First-principles data

According to DFT-r2SCAN, SnZr3 [No. 221] has a DOS at the Fermi level of 0.98 per eV per atom.